Computed values

Formula; Space group; System; Functional; Median free path (heat carriers) [nm]; Median speed (heat carriers) [km/s]; Median lifetime (heat carriers) [ps]
Cu2Ga2Te3Se; C2; at 300 K; r²SCAN+rVV10; 150; 2.1; 68